Computed values

- CaSr₂Te₃ in P3̄m1: hybrid DFT (HSE06) theoretical minimum direct energy gap 3.31 eV, theoretical band gap with SOC 2.07 eV, theoretical lowest direct energy gap with spin–orbit effects 3.06 eV
- Mn2Sn in P63/mmc: DFT (r2SCAN) interband part of Im ε(ω) at a photon energy of 0.5 eV 43, interband part of Im ε(ω) at a photon energy of 0.75 eV 40, interband part of Im ε(ω) at a photon energy of 1 eV 38, interband part of Im ε(ω) at a photon energy of 1.25 eV 33, interband part of Im ε(ω) at a photon energy of 1.5 eV 33, interband part of Im ε(ω) at a photon energy of 2 eV 18
- SnIn₂I₄ in C2/m: DFT (PBEsol) theoretical smallest direct gap 1.571 eV
- β-NaFeO2-type magnesium tin nitride, (1 0 0)-oriented surface: DFT (r2SCAN) surface energy σ 1.78 J/m^2
- NiCo₂Ti₃P₆O₂₄ in R3: r2SCAN+U shifted to the HSE06 gap n(E ⊥ c) at 589 nm 1.88, index of refraction for c-polarized light (589 nm) 1.90
- TaNa₃Se₄ in I4̄2m: hybrid DFT (HSE06) theoretical band gap 3.13 eV
- Ca2Ir4GaP3 in P-4m2: DFT (r2SCAN) P 3p PDOS per atom integrated over occupied states 3.6, centre of gravity of the occupied P 3p states with respect to the Fermi energy -5.35 eV
- BiAu₂Y in Fm3̄m: DFT (r2SCAN) orbital-resolved DOS at EF for Y 4d (eV⁻¹ per Y atom) 0.41, orbital-resolved DOS at EF for Au 5d (eV⁻¹ per Au atom) 0.052, orbital-resolved DOS at EF for Bi 6s (eV⁻¹ per Bi atom) 0.032, orbital-resolved DOS at EF for Bi 6p (eV⁻¹ per Bi atom) 0.39